{"compound": "URu2Rh", "space_group": "P4/mmm", "method": "r2SCAN", "density [g/cm³]": 14.40, "energy above competing phases [meV/atom]": -18, "cohesive energy [eV/atom]": 6.34, "states at Fermi level [per eV per atom]": 0.69}
{"compound": "TaSi2P4", "space_group": "R3m", "method": "r2SCAN", "calculated band gap [eV]": 0.0}
{"compound": "BaAg4S3", "space_group": "Cmcm", "method": "r²SCAN+rVV10", "density [g/cm³]": 6.36, "energy above competing phases [meV/atom]": 0, "cohesive energy [eV/atom]": 3.73}
{"compound": "RbLiSe", "space_group": "P4/nmm", "method": "HSE06", "calculated band gap [eV]": 3.4}